Within DFT (r2SCAN), Ba3MgTe2O9 (space group P-3m1) is found to have an interband imaginary permittivity ε″ at 3 eV of 0.68 and an interband imaginary permittivity ε″ at 5 eV of 1.3.
Hf3IrN (space group Cmcm) was studied in DFT (r2SCAN), where its interband imaginary permittivity ε″ at 3 eV equals 11 and its interband imaginary permittivity ε″ at 5 eV equals 10.
Within DFT (r2SCAN), Y2Fe2RhIr2B4 (space group Fmmm) is found to have an interband imaginary permittivity ε″ at 0.5 eV of 45, an interband imaginary permittivity ε″ at 0.75 eV of 30, an interband imaginary permittivity ε″ at 1 eV of 22, an interband imaginary permittivity ε″ at 1.25 eV of 24, an interband imaginary permittivity ε″ at 1.5 eV of 24 and an interband imaginary permittivity ε″ at 2 eV of 17.
Within r2SCAN+rVV10, In4Sb3As (space group P-43m) is found to have an interband imaginary permittivity ε″ at 0.5 eV of 2.6, an interband imaginary permittivity ε″ at 0.75 eV of 2.7, an interband imaginary permittivity ε″ at 1 eV of 3.0, an interband imaginary permittivity ε″ at 1.25 eV of 3.6, an interband imaginary permittivity ε″ at 1.5 eV of 5.7 and an interband imaginary permittivity ε″ at 2 eV of 11.